r2SCAN meta-GGA predicts that a (101)-oriented MgIn2Sn surface [P4mm] (top layer Sn, then Mg) has a work function of 4.00 eV.
r2SCAN meta-GGA predicts that a (0001)-oriented Hf3Ta2Si3B surface [P6_3/mcm] has a work function of 3.76 eV.
r²SCAN+SOC gives the (0001) surface of Mo3InS3 [P63/m] (8.8 Å film) a work function of 4.56 eV.
r2SCAN meta-GGA predicts that a (10-17)-oriented Ho5S4 surface [R-3m] has a work function of 2.67 eV.
r2SCAN meta-GGA gives a (11-22)-oriented Tc5Si3 surface [P6_3/mcm] a work function of 4.60 eV.
r2SCAN meta-GGA gives a (11-21)-oriented HfNiGa surface [P-62m] (top layer 2 Ni, then 2 Hf) a work function of 4.17 eV.
HSE06 hybrid DFT predicts that a (100)-oriented Sc2Ru3Al surface [Cmmm] (film thickness 4.3 Å) has a work function of 3.72 eV.
r²SCAN+SOC gives an atomically thin sheet of Cu2TiTe3 a work function of 4.51 eV.
BLYP gives a thin film exposing the (0001) face of MgAg3 (thickness ≈ 7 Å) (remark: doubtful) a work function of 3.80 eV.
r2SCAN meta-GGA gives the (101) surface of CsGdRu4Si4 [P4/mmm] a work function of 4.10 eV.
r2SCAN meta-GGA gives the (0001) surface of Zr6MnTe2 [P-62m] (ending in Zr3Mn over Zr3Te2) a work function of 3.29 eV.
r2SCAN meta-GGA predicts that a (110)-oriented Nb6BiSb surface [Fmmm] has a work function of 4.08 eV.
r2SCAN meta-GGA predicts that a (110)-oriented CaYPd6B surface [F-43m] has a work function of 3.93 eV.
TM gives a (110)-oriented PdAgZn2 surface [Fm-3m] (film thickness 10.8 Å) a work function of 4.61 eV.
r2SCAN meta-GGA gives the (0001) surface of Sc4Ru3Al [R-3m] (ending in half a plane of Al over Sc) a work function of 3.70 eV.
r2SCAN meta-GGA gives a (100)-oriented Nd3B2N4 surface [Immm] a work function of 3.36 eV.
r2SCAN meta-GGA predicts that the (001) surface of HoTiGe [P4/nmm] has a work function of 2.79 eV.
DFT (PBEsol) gives an atomically thin sheet of MgC12 a work function of 3.44 eV.
r²SCAN+rVV10 gives a (100)-oriented La3AlO surface [Pm-3m] (top layer LaAl, then La2O) a work function of 2.57 eV.
r2SCAN meta-GGA predicts that a (011)-oriented MnP-type RhSb surface (top layer Sb, then Rh) has a work function of 4.66 eV.
r²SCAN+rVV10 gives a (10-11)-oriented CdIn4Sb4S surface [R3m] (top layer Sb, then In and Sb) a work function of 4.05 eV.
r²SCAN+rVV10 predicts that a (02-21)-oriented CoPdSb2 surface [P-3m1] has a work function of 4.73 eV.
r2SCAN meta-GGA gives a (02-21)-oriented Li(O2)4 surface [R-3m] (top layer Li, then 4 O) a work function of 5.09 eV.
r2SCAN meta-GGA predicts that the (10-10) surface of NdPt2B [P6222] (ending in half a plane of NdB over 2 Pt) has a work function of 3.79 eV.
r2SCAN meta-GGA gives the (110) surface of TaWSi4 [P4/mmm] (6.8 Å film) a work function of 4.25 eV.
DFT (PBEsol) predicts that a (001)-oriented Co4InS8 surface [F-43m] (film thickness 9.6 Å) has a work function of 5.42 eV.
r2SCAN meta-GGA gives a (011)-oriented MgCo6AsP3 surface [Amm2] (top layer Co, then AsP) a work function of 4.68 eV.
r2SCAN meta-GGA gives a (20-21)-oriented Hf2Ta2Al3 surface [P6/mmm] a work function of 3.90 eV.
r²SCAN+rVV10 gives a (110)-oriented Sc5Co4Cu surface [P4/mmm] (film thickness 8.7 Å) a work function of 3.95 eV.
r²SCAN+rVV10 predicts that a (100)-oriented Cu2HgGeTe3S surface [Cm] (top layer half a layer of Hg, then Cu2Ge) has a work function of 4.64 eV.
r2SCAN meta-GGA gives a (041)-oriented CaCuIn2 surface [Cmcm] a work function of 3.60 eV.
r2SCAN meta-GGA gives the (0001) surface of BaSrGa2Si2 [P-3m1] (ending in Ga over Si) a work function of 4.80 eV.